Calculated properties

Q: What does r2SCAN+D4 give for vanadium pentoxide (V2O5) (P321, trigonal)?
A: The conventional cell volume is 125.4 Å³ and the number of formula units Z is 1.

Task: estimate the r2SCAN-L result for MgScCu4 (F-43m, cubic).
Answer: conventional cell volume (Z = 4) 348.0 Å³ and volume per atom 14.50 Å³

Task: estimate the WC result for MoSb (P-6m2, hexagonal).
Answer: conventional cell volume 38.84 Å³ and number of formula units Z 1

Task: estimate the optB88-vdW result for rock-salt boron phosphide.
Answer: conventional cell volume (8 atoms) 82.85 Å³

Q: What does LDA give for HfZrI4Cl2 (C2, monoclinic)?
A: The conventional cell volume is 515.8 Å³, the number of formula units Z is 2 and the volume per atom is 32.24 Å³.

Q: What does MACE-MPA-0 (machine-learned potential) give for AgAuGa2Te8 (P-1, triclinic)?
A: The conventional cell volume is 336.8 Å³ and the number of formula units Z is 1.

Q: What does PBE give for Cs2Hg (Fm-3m, cubic)?
A: The conventional cell volume (12 atoms) is 842.8 Å³ and the volume per atom is 70.23 Å³.

Task: estimate the r2SCAN result for Hf2Fe7 (C2/m, monoclinic).
Answer: conventional cell volume 246.8 Å³ and number of formula units Z 2